First-principles data

compound	symmetry	method	result
La4SiSbSe2	Imma	SevenNet-0 (machine-learned potential)	volume of the unit cell (Z = 4) 979.1 Å³
La6N5	C2/m	r2SCAN+rVV10	volume of the unit cell (Z = 2) 442.2 Å³; volume per atom 20.10 Å³
Li10Tl2S7	R3m	r2SCAN+rVV10	unit cell volume (hexagonal axes, 57 atoms) 1028 Å³; volume per atom 18.03 Å³
cubic BaPbO3	Pm-3m	OFR2	unit cell volume 78.84 Å³; number of atoms in the cell 5
GaSe	P6_3/mmc	LDA	cell volume V (Z = 2) 94.24 Å³
Rb2AsOF5	I4mm	LDA	unit cell volume (18 atoms) 287.8 Å³; volume per atom 15.99 Å³
CdO	Pm-3m	r2SCAN	volume of the conventional unit cell 24.10 Å³; number of formula units Z 1
Ba2CaNbO6	C2/m	MACE-MPA-0 (machine-learned potential)	volume of the conventional unit cell (20 atoms) 318.0 Å³; volume per atom 15.90 Å³
Sc3SiSb	I4/mmm	r2SCAN	conventional cell volume 449.0 Å³; number of formula units Z 4
zircon-type YbAsO4	-	MACE-MPA-0 (machine-learned potential)	unit-cell volume 341.1 Å³; number of atoms in the cell 24
In3Al2As3Sb2	R3m	PET-OMat-S (machine-learned potential)	unit cell volume (hexagonal axes, 30 atoms) 893.8 Å³; volume per atom 29.79 Å³
Mg2PbGeAs4	I-4	HSE06	unit cell volume (16 atoms) 430.0 Å³